Computed values

We ran DFT-r2SCAN on AuBi6O12 in R-3 and found that its net spin moment with SOC is 0.86 μB per formula unit.
We ran DFT-r2SCAN on FeCa3N3 in P6_3/m and found that its ρλ along the worst axis is 266 ×10⁻¹⁶ Ω m².
We ran r²SCAN+D4 on Na2MgCl4 in Cmmm and found that its wavenumber of the lowest-lying optical phonon at the Brillouin zone centre (negative if imaginary) is 89.46 cm⁻¹, its relative permittivity ε_r (electronic contribution, averaged over directions) is 2.409 and its directionally averaged long-wavelength refractive index is 1.552. Measurements on Na2MgCl4 (Pbam) find a refractive index of 1.6 (at 589 nm, greatest principal value).
We ran DFT-PBEsol on LaSbS2F2 in Pmn2_1 (+0.75% biaxial strain parallel to (001)) and found that its wavenumber of the lowest-lying optical phonon at the Brillouin zone centre (negative if imaginary) is -48.30 cm⁻¹, its relative permittivity ε_r (electronic contribution, averaged over directions) is 7.074 and its directionally averaged long-wavelength refractive index is 2.660.
We ran DFT-PBEsol on Ti3NiPd2Ge3 in Amm2 (+4.5% uniaxial strain along [100], other dimensions held) and found that its wavenumber of the lowest-lying optical phonon at the Brillouin zone centre (negative if imaginary) is 79.39 cm⁻¹.
We ran HSE06+SOC on free holes in UCs2O4 in I4/mmm and found that its Seebeck coefficient at 300 K and a carrier concentration of 1e+18 cm⁻³ is 546 μV K⁻¹, its Seebeck coefficient at 300 K and a carrier concentration of 1e+19 cm⁻³ is 350 μV K⁻¹, its Seebeck coefficient at 300 K and a carrier concentration of 1e+20 cm⁻³ is 171 μV K⁻¹ and its Seebeck coefficient at 300 K and a carrier concentration of 1e+21 cm⁻³ is 77 μV K⁻¹.
We ran DFT-r2SCAN on Ce2PaHfN4 in P2/m and found that its distance between the nearest hafnium and nitrogen atoms is 2.24 Å, its distance between the nearest protactinium and nitrogen atoms is 2.36 Å and its distance between the nearest cerium and nitrogen atoms is 2.53 Å.
We ran r²SCAN+rVV10 on Ta2SrO6 in C2/c and found that its compression modulus is 121 GPa.
When free holes in GaSrSbO in P6_3mc is calculated with r²SCAN+SOC, the peak relaxation-time-normalized power factor at 600 K with S at least 100 μV K⁻¹ in absolute value is 11 ×10¹⁰ W/(m K² s) and the peak relaxation-time-normalized power factor at 900 K with S at least 100 μV K⁻¹ in absolute value is 18 ×10¹⁰ W/(m K² s).
We ran r²SCAN+rVV10 on BiMgK in P4/nmm (for T = 300 K) and found that its median heat-carrier MFP is 38 nm, its median v_g of heat-carrying phonons is 1.6 km s⁻¹ and its thermal-conductivity-weighted median phonon lifetime is 22 ps.
When amorphous B0.42Al0.28Si0.16Ca0.14O1.27N0.16 is calculated with r²SCAN with HSE06's shift (remark: a learned potential made the glass), the theoretical optical band gap (Tauc) is 5.886 eV and the real part of the refractive index at 633 nm is 1.611.
We ran DFT-HSE06 on the complex formed by Cl incorporated on the O sublattice and N incorporated on the O sublattice in monoclinic ZrO2 in P2_1/c (remark: Cl_O–N_O(+6) may not be converged; the host may rearrange around Cl_O(+3)) and found that its pair binding energy (positive if bound) for Fermi level at the host's own trapped hole's level is -0.71 eV.
We ran r²SCAN+rVV10 with HSE06 band edges on R-3m NaInSe2(01-12) on R-3c Al2O3(0001) and found that its hole barrier from the film into the substrate is 1.51 eV and its electron barrier from the substrate into the film is -4.91 eV.
We ran r²SCAN+rVV10 on Nb2Se3S in P-6m2 and found that its ω_p is 1.48 eV, its RMS Fermi velocity is 2.26 ×10⁵ m/s, its figure of merit ρ_0λ is 61.9 ×10⁻¹⁶ Ω m², its lowest plasma frequency ω_p is 1.06 eV, its ω_p,max is 1.66 eV and its figure of merit ρλ along the optimal transport axis is 48.7 ×10⁻¹⁶ Ω m².
We ran r²SCAN+rVV10 on Cs2Ca2US6 in C2/m and found that its electric field gradient (EFG) V_zz at cesium nuclei is -12.9 ×10²¹ V/m², its Cs-site field-gradient asymmetry parameter is 0.22, its magnitude of the Cs quadrupole coupling constant is 1.07 MHz, its frequency of the uppermost Cs NQR line is 0.228 MHz, its electric field gradient (EFG) V_zz at calcium nuclei is 1.06 ×10²¹ V/m² and its Ca-site field-gradient asymmetry parameter is 0.11.
We ran DFT-r2SCAN on Ag2MgSiTeS3 in Cm and found that its maximum directional lattice thermal conductivity at 300 K from the Boltzmann transport equation with r2SCAN is 1.13 W/mK.
When holes in zinc-blende GaSb in F-43m is calculated with r²SCAN+SOC (remark: The undoped crystal's own electrons and holes change the coefficient by 10 μV/K or more up to 10¹⁸ per cm³ at 600 K and up to 10¹⁹ at 900 K, and the second set's often at heavier doping and lower temperature too. Those values, of which some even have their sign reversed, hang on the gap, and on giving electrons and holes the same relaxation time. r2SCAN usually makes a gap too narrow. HSE06 gives these bands a gap of 0.66 eV), the maximum PF/τ at 300 K is 4.2 ×10¹⁰ W/(m K² s), the maximum PF/τ at 600 K is 16 ×10¹⁰ W/(m K² s) and the maximum PF/τ at 900 K is 35 ×10¹⁰ W/(m K² s).
We ran DFT-r2SCAN on ScPbCsF6 in P312 and found that its m_h* (ab plane) is 5.5 m_e.
When La3AlTe6 in Cmc21 is calculated with DFT-HSE06, the theoretical min. direct gap is 1.92 eV and the theoretical E_gap with SO coupling is 1.63 eV.
We ran DFT-r2SCAN on Sn2CdPb2S5 in R-3m and found that its wavenumber of the lowest-lying optical phonon at the Brillouin zone centre (negative if imaginary) is 22.10 cm⁻¹.
We ran PET-OMat-S (machine-learned potential) on Fe2Pb2OS2F2 in I4/mmm (pressure: 6 GPa) and found that its wavenumber of the lowest-lying optical phonon at the Brillouin zone centre (negative if imaginary) is 52.15 cm⁻¹.
When InSrIO6 in P-31c is calculated with DFT-r2SCAN, the density of states effective mass for electrons is 0.49 m_e, the effective density of states at the conduction band edge at 300 K is 8.7e+18 per cm³, the energy offset of the second conduction band from the first is 0.70 eV, the valence-band hole effective mass is 7.7 m_e, the valence-band density-of-states effective mass is 11 m_e and the effective density of states for holes at T = 300 K is 8.6e+20 per cm³.
When Ga3CrO6 in Amm2 is calculated with r²SCAN+U, the elastic shear modulus is 83 GPa and the tensile modulus is 215 GPa.
We ran DFT-r2SCAN on Cu5Co3Ca in P3m1 and found that its cell volume per atom is 13.4 A^3/atom.